compound  symmetry  system  theory  remark  result
PaUAs4  P4mm  -  r2SCAN  -  bare plasma frequency ω_pl 3.82 eV; Fermi velocity v_F (rms) 5.33 ×10⁵ m/s; bulk resistivity × electron mean free path 20.1 ×10⁻¹⁶ Ω m²; ω_p,min 1.48 eV; highest plasma frequency ω_p in any direction 4.56 eV; ρλ product along the best axis 14.4 ×10⁻¹⁶ Ω m²
La2Cu3AgGe4  No. 115  -  r2SCAN  -  bare Drude plasma energy 4.19 eV; smallest principal Drude plasma energy ħω_p 3.49 eV; energy of the lowest-lying plasmon 14.24 eV; solar absorptance at zero transmittance 42 %; daylight transmittance of a 10 nm film 25 %; energy width ΔE of the hyperbolic window 0.00 eV
Ag2CuAl9  No. 147  Cu(Ag)[0], 36-atom cell  r2SCAN  -  mean density of states in a window of roughly ±0.4 eV centred on E_F 0.350 states/eV per atom
AgCdCl4  No. 14  -  r2SCAN+rVV10  -  principal component of the electric field gradient at the silver site -8.36 ×10²¹ V/m²; Ag-site field-gradient asymmetry parameter 0.16; principal component of the electric field gradient at the cadmium site -5.06 ×10²¹ V/m²; Cd-site field-gradient asymmetry parameter 0.56
hexagonal zirconium (10-10)/tetragonal zirconia (001) interface  -  -  r2SCAN+rVV10  this method failed a lab check: work of separation  work of separation W_sep 2.58 J/m^2
HgZnS2  No. 8  F(S), site 2a at 0.67 0 0.52  r2SCAN with HSE06 band edges  -  E(+/-) - E_VBM 1.29 eV; E_CBM - E(+/-) 0.23 eV
Rh5PtGa4  No. 123  -  r2SCAN  -  enthalpy of formation -0.57 eV atom⁻¹
Cu2GaAlSe4  No. 121  at 600 K  r2SCAN  -  a-axis lattice thermal conductivity 3.3 W m-1 K-1; LTC along the b-axis 3.3 W m-1 K-1; phonon thermal conductivity parallel to c 2.6 W m-1 K-1